Simulation summary

DFT (PBEsol) run on Sc4Rb3CsS8 [#160] finished: shear modulus (Hill average) = 29.44 GPa, Young's modulus (Hill average) = 74.01 GPa, elastic constant C11 = 89.75 GPa, elastic constant C12 = 31.65 GPa, elastic constant C13 = 26.23 GPa, elastic constant C33 = 109.4 GPa
r2SCAN+rVV10 run on Ga2NiS4 [#164] finished: bulk modulus = 46 GPa
r2SCAN meta-GGA run on ReEuO4 [#63] finished: electrons per atom (filled shells, O 2p) = 4.8, band centre from the Fermi level (filled shells, O 2p) = -4.96 eV
r2SCAN meta-GGA run on SnZn2Rh4Mg [#123] finished: interband ε2 (3 eV) = 11, interband ε2 (5 eV) = 4.9
r2SCAN meta-GGA run on HfP2 [#62] finished: formation energy = -1.01 eV/atom
r2SCAN with HSE06 band edges run on InScO3 [#148], In-site vacancy (remark: further charges may be stable) finished: transition level above valence band (+2/+1) = 1.21 eV, transition level below conduction band (+2/+1) = 3.67 eV, transition level above valence band (-2/-3) = 1.90 eV, transition level below conduction band (-2/-3) = 2.97 eV
r2SCAN+U run on FeMnF5 [#15] finished: magnetic moment = 0.00 μB/atom
r2SCAN+rVV10 run on Fe3CrTa4 [#123], neutral C at an interstitial site, 32-atom cell, from the pure elements finished: formation energy = -0.69 eV